Calculations on Cs3Co2F9 (C2/c, monoclinic) with r2SCAN+U yield a magnetic polarization J of 0.37 T.
Calculations on FrKScAgCl6 (F-43m, cubic) with PBEsol yield an E_f of -1.79 eV/atom.
Calculations on CaAu2GeS2Se2 (C2) (+2.4% biaxial strain in the (100) plane) with PBE0 yield a theoretical direct gap E_g,dir of 2.660 eV.
With r²SCAN, we obtain for ZrPtSi (F-43m) a net magnetization of 0.00 μB per atom.
Calculations on Te on As's site in monoclinic SiAs (C2/m) (site 4i at 0.04 0 0.32) with r2SCAN+rVV10 with HSE06 band edges yield a (−/+) charge transition level above the VBM of 1.19 eV and a (−/+) charge transition level below the CBM of 0.33 eV.
With r²SCAN, we obtain for Sr2NiIr3Ga4 (P-4m2, tetragonal) a small-sphere absorption in water over the 400–700 nm range of 18 μm²/μm³ and a small-sphere absorption in water over the 700–1350 nm range of 4.8 μm²/μm³.
Calculations on Fr2LiGdBr6 (Fm-3m, cubic) with r2SCAN+rVV10 yield a Br NQR frequency ν_NQR (highest line) of 35.1 MHz.
With PBEsol, we obtain for InAlSTe (Pm, monoclinic) a shortest bond length from Al to its first coordination sphere of 2.303 Å and a d_max from Al to its first coordination shell of 2.716 Å.
Calculations on LaCuPI (R-3m) with r2SCAN with spin–orbit coupling yield a valence-band spin splitting Δ_v of 0.00 meV, a spin-splitting parameter α of the valence band of 0.00 eV Å, a conduction-electron spin splitting of 0.00 meV and a spin-splitting strength α in the conduction band of 0.00 eV Å.
With r²SCAN, we obtain for Ba2RhO3F (P4/nmm, tetragonal) a root-mean-square displacement of Ba along one axis at 0 K of 0.036 Å, a root-mean-square displacement of Rh along one axis at 0 K of 0.032 Å, a root-mean-square displacement of O along one axis at 0 K of 0.061 Å and a root-mean-square displacement of F along one axis at 0 K of 0.075 Å.
With r²SCAN, we obtain for Sr2Pd3ZnAl4 (P-4m2, tetragonal) an elastic constant C11 of 114 GPa, an elastic constant C12 of 51.9 GPa, an elastic constant C13 of 71.1 GPa, an elastic constant C33 of 99.8 GPa, an elastic constant C44 of 24.5 GPa and an elastic constant C66 of 14.4 GPa.
With PBEsol, we obtain for Ni7Cu2 (P-31m, trigonal) (P = 12 GPa) a density of electronic states g(E) within roughly 0.2 eV on either side of the Fermi level of 1.426 states/eV per atom, a degree of spin polarisation around E_F of -71.99 % and a maximum spin magnetic moment on a single atom of 0.534 μ_B.
With r2SCAN+rVV10, we obtain for ZnCl2 (I-42d, tetragonal) (at T = 300 K) a 3rd-order/2nd-order force ratio in percent for thermal displacements with classical statistics of 24, a four-phonon percentage of the total scattering rate of heat-carrying phonons of 21 and a percentage contribution of tunneling to thermal conductivity of 9.
Calculations on RbHoO2(10-14) covered by InTe(110) with r2SCAN+rVV10 (remark: this method failed a lab check: work of separation) yield an ideal work of separation (W_sep) of 0.58 J/m2.
Calculations on ScZrFeIr (F-43m, cubic) with r²SCAN yield a 3d orbital population per Sc atom (occupied states) of 1.9, a mean energy of the filled scandium 3d states measured from the Fermi level of -2.25 eV, a 4d orbital population per Zr atom (occupied states) of 3.1, a mean energy of the filled zirconium 4d states measured from the Fermi level of -2.52 eV, a 3d orbital population per Fe atom (occupied states) of 7.0 and a mean energy of the filled iron 3d states measured from the Fermi level of -1.24 eV.
Calculations on a-SiAlOx (Si:Al = 64:36) with r2SCAN+rVV10 (remark: a learned potential made the glass) yield a Cahill-Pohl minimum thermal conductivity at 300 K of 1.1 W/m·K, a high-temperature amorphous limit of thermal conductivity (Cahill–Pohl) of 1.3 W/m·K, a longitudinal speed of sound of 6.25 km/s and a shear-wave velocity V_S of 3.67 km/s.